Computed values

1. Sr3Cr2O8 in C2: hybrid DFT (HSE06) net magnetic moment 2.00 μB per formula unit
2. LuCu3O6 in C2/m: DFT (r2SCAN) total magnetic moment 0.00 μB/formula unit
3. La2 Se5 Th1 in Pnma, orthorhombic: DFT (r2SCAN) magnetic moment per formula unit 0.00 μB
4. silver(I) nitrate in R3c, rhombohedral: DFT (r2SCAN) total spin moment 0.00 μB/formula unit
5. Cd2 Pb1 in Fm$\bar{3}$m, cubic: DFT (r2SCAN) magnetic moment per formula unit 0.00 μB
6. AuCo2Sn2 in Pmma: TM (remark: another spin order may be lower) total magnetic moment 0.79 μB/formula unit
7. AuSnF3 in P21/m: r2SCAN+rVV10 total spin moment 0.00 μB/formula unit
8. WAs2 in C2/m: DFT (PBEsol) total spin moment 0.00 μB per formula unit